Calculated properties

Crystal; Space group; Case; expt.; Functional; Remark; Result
AlPd2Mg2; Immm; +1% uniaxial strain parallel to [001]; -; DFT (LDA); -; "density of states within about 0.2 eV of the Fermi level 0.365 states/eV per atom; energy relative to the unstrained cell 0.399 meV/atom; uniaxial stress, positive in tension 0.884 GPa"
Zn5Zr4Hf; P4/mmm; +0.8% uniaxial strain parallel to [100]; -; r²SCAN+SOC; -; density of states within about 0.2 eV of the Fermi level 0.251 states/eV per atom
FeV5; Cmmm; -; -; DFT-HSE06; -; density of states within about 0.2 eV of the Fermi level 0.649 states/eV per atom
ZnMoSc2; P4/mmm; -; -; r²SCAN+rVV10; -; "density of states within about 0.2 eV of the Fermi level 1.172 states/eV per atom; mean Fermi velocity 3.570 10⁵ m/s"
Rh5Cr; P4/mmm; -1.2% uniaxial strain parallel to [100]; -; DFT (LDA); -; density of states within about 0.2 eV of the Fermi level 1.158 states/eV per atom
NbCs2Br4I2; I4/mmm; -; -; WC; doubtful: a missing or small moment may come from starting with too little spin, or none; density of states within about 0.2 eV of the Fermi level 1.175 states/eV per atom
Mo5V2(001) slab; C2/m; thickness t = 20.4 Å; -; DFT-HSE06; -; density of states within about 0.2 eV of the Fermi level 0.481 states/eV per atom
Zn2CuMgSe4; I-42m; -; -; DFT-PBEsol; doubtful: the average over energy may be far from the value at the Fermi level itself, and can even change the other way; density of states within about 0.2 eV of the Fermi level 0.618 states/eV per atom
Al3Pd7(110) slab; C2/m; thickness t = 15.4 Å; -; DFT (LDA); -; density of states within about 0.2 eV of the Fermi level 0.343 states/eV per atom
Nb3B2; P4/mbm; +2% uniaxial strain parallel to [110]; -; DFT-r2SCAN; -; "density of states within about 0.2 eV of the Fermi level 0.254 states/eV per atom; energy relative to the unstrained cell 6.035 meV/atom; uniaxial stress, positive in tension 7.700 GPa"
W2NbMoC2; Pm; -; -; OFR2; -; density of states within about 0.2 eV of the Fermi level 0.413 states/eV per atom
Cr2As; P4/nmm; -; ordered moment 0.4 μB (Cu2Sb type, for Cr, M(I) site); PBEsol+SOC; doubtful; "density of states within about 0.2 eV of the Fermi level 0.699 states/eV per atom; largest spin moment on one atom 1.424 μB; largest orbital moment on one atom, in size 0.006 μB"
Zr3SiN; Cmcm; -; -; DFT-HSE06; -; density of states within about 0.2 eV of the Fermi level 0.355 states/eV per atom
Al3CuLa2CaGe2; Amm2; -; -; r²SCAN+SOC; -; density of states within about 0.2 eV of the Fermi level 0.429 states/eV per atom
AuZn2; Immm; on the lattice of AuAg2; -; DFT-r2SCAN; -; density of states within about 0.2 eV of the Fermi level 0.278 states/eV per atom
AuNi4; R-3m; pressurized to 4 GPa; -; DFT-PBEsol; -; "density of states within about 0.2 eV of the Fermi level 1.506 states/eV per atom; spin polarisation near the Fermi level -75.67 %; largest spin moment on one atom 0.680 μB"